First-principles data

formula, symmetry, functional, result
AsSe6IF6, P2/c, r²SCAN+rVV10, "electrons per atom (filled shells, I 5p) 4.8; band centre from the valence band top (filled shells, I 5p) -1.61 eV; electrons per atom (filled shells, F 2p) 5.6; band centre from the valence band top (filled shells, F 2p) -4.49 eV"
Pd3In, Pmmn, r2SCAN, "electrons per atom (filled shells, Pd 4d) 9.4; band centre from the Fermi level (filled shells, Pd 4d) -2.58 eV; electrons per atom (filled shells, In 5s) 1.1; band centre from the Fermi level (filled shells, In 5s) -6.20 eV; electrons per atom (filled shells, In 5p) 1.9; band centre from the Fermi level (filled shells, In 5p) -3.59 eV"